Computed values

formula, symmetry, method, result
V2Ru, I4/mmm, GGA-PBEsol, absolute entropy at 298.15 K 75.99 J/(mol K)
HfZrSbP, P63mc, r²SCAN, ΔE_hull 0.0 meV atom⁻¹; cohesive energy 5.69 eV/atom; DOS at E_F 0.23 per eV per atom; bare Sommerfeld coefficient 2.16 mJ/(mol K²); ρ_calc 8.38 g/cm^3; heat of formation with spin-orbit effects included -1.200 eV/atom
Sc2NiSn6, Cmmm, r²SCAN, ΔE_hull 9 meV atom⁻¹; cohesive energy 3.95 eV/atom; DOS at E_F 0.31 per eV per atom; bare Sommerfeld coefficient 6.66 mJ/(mol K²); ρ_calc 7.09 g/cm^3; heat of formation with spin-orbit effects included -0.363 eV/atom
SnGe2O6, P-31m, "r²SCAN, harmonic", band-edge frequency ratio f_upper/f_lower of the first phononic bandgap calculated with r2SCAN (1 if no gap exists) 1.02; zero-point energy (ZPE) calculated with r2SCAN 80.5 meV atom⁻¹; r2SCAN phonon entropy S_ph(298 K) 129.6 J/(mol K)